Computed values

- Al3InNP3 (space group Cm, #8): PBE0 unit cell volume 300.2 Å³, number of atoms in the cell 16
- YRhO3 (space group Pnma, #62): r2SCAN+rVV10 unit cell volume 226.0 Å³, number of atoms in the cell 20
- ZnSi2Bi2 (space group P3, #143): r2SCAN+rVV10 unit cell volume (Z = 16) 2059 Å³
- MnTiO3 (space group R3c, #161): DFT-r2SCAN unit cell volume (hexagonal axes) 320.3 Å³, number of formula units Z 6
- BaCa2BiAs (space group P4mm, #99): r2SCAN+rVV10 unit cell volume (Z = 1) 199.5 Å³, volume per atom 39.90 Å³
- A15 Nb3Al (space group Pm-3n): DFT-PBEsol unit cell volume 135.8 Å³, number of formula units Z 2
- Sc5Mn4Pd (space group P4/mmm): MACE-MPA-0 (machine-learned potential) unit cell volume 175.8 Å³, number of atoms in the cell 10
- ordered TaMoAs0.5P1.5 (space group Cm, #8): DFT-PBEsol unit cell volume 243.0 Å³, number of atoms in the cell 16
- MnFe3Co3Pt (space group P4mm, #99): PET-OMat-S (machine-learned potential) (remark: not the ground state) unit cell volume 97.58 Å³, number of atoms in the cell 8, volume per atom 12.20 Å³
- InN (space group P63/mmc, #194): DFT-r2SCAN unit cell volume 51.86 Å³, number of atoms in the cell 4, volume per atom 12.96 Å³
- Mn3O2(TeO3)2 (space group C2/c, #15): r2SCAN+U+rVV10 unit cell volume (Z = 4) 704.6 Å³, volume per atom 13.55 Å³
- NaTi2SnB3 (space group P-3m1, #164): DFT-r2SCAN unit cell volume (14 atoms) 188.7 Å³
- LaPbO2Br (space group I4mm, #107): DFT-PBEsol unit cell volume 212.8 Å³, number of formula units Z 2
- Al7P3Bi2Sb2 (space group R3m): PET-OMAD-S (machine-learned potential) unit cell volume (hexagonal axes) 1080 Å³, number of formula units Z 3
- SrMgHgN2 (space group I4mm): DFT (LDA) unit cell volume 164.8 Å³, number of atoms in the cell 10
- Mg2Ga2PN5 (space group Pna21, #33): r2SCAN+rVV10 unit cell volume 440.4 Å³, number of atoms in the cell 40, volume per atom 11.01 Å³
- KBaBi (space group F-43m, #216): LAK unit cell volume 608.5 Å³, number of atoms in the cell 12, volume per atom 50.71 Å³
- Sc5Ti2B8C2H2 (space group R3m, #160): DFT-r2SCAN unit cell volume (hexagonal axes, Z = 3) 563.2 Å³, volume per atom 9.880 Å³
- Zr2Mo (space group P-3m1, #164): r2SCAN+D4 unit cell volume 59.43 Å³, number of formula units Z 1
- Tl3CrNp2S6 (space group C2/m, #12): DFT-r2SCAN unit cell volume 609.1 Å³, number of atoms in the cell 24, volume per atom 25.38 Å³
- TaPt (space group Cmcm, #63): r2SCAN+rVV10 unit cell volume 131.6 Å³, number of atoms in the cell 8
- NbIn3 (space group Fmmm, #69): DFT-PBEsol unit cell volume (16 atoms) 324.8 Å³
- Rb3BP2 (space group C2/c, #15): r2SCAN+rVV10 unit cell volume (Z = 4) 767.5 Å³, volume per atom 31.98 Å³
- Ca2IrCuN2 (space group Pmmm): MACE-MPA-0 (machine-learned potential) unit cell volume (Z = 1) 96.73 Å³, volume per atom 16.12 Å³
- Cd3Zn2Te5 (space group I-4m2, #119): bond-order (force field) unit cell volume 625.5 Å³, number of formula units Z 2
- BiPdTe (space group P-3m1, #164): r2SCAN+rVV10 unit cell volume (Z = 2) 153.2 Å³
- ordered Ta0.5Nb0.5Te2 (space group P1, #1): r2SCAN+rVV10 unit cell volume (18 atoms) 479.5 Å³
- YPdP (space group P63/mmc, #194): DFT-r2SCAN unit cell volume (Z = 2) 112.7 Å³, volume per atom 18.79 Å³
- Sr2ZnTeO6 (space group Fm-3m, #225): revTPSS unit cell volume 508.7 Å³, number of atoms in the cell 40
- Cs4SnSiP4 (space group I222): r2SCAN+rVV10 unit cell volume 689.2 Å³, number of formula units Z 2
- zircon (ZrSiO4): WC unit cell volume (24 atoms) 262.9 Å³, volume per atom 10.96 Å³
- CaHg2Sb2 (space group I4/mmm, #139): DFT-PBEsol (remark: doubtful) unit cell volume 279.3 Å³, number of atoms in the cell 10, volume per atom 27.93 Å³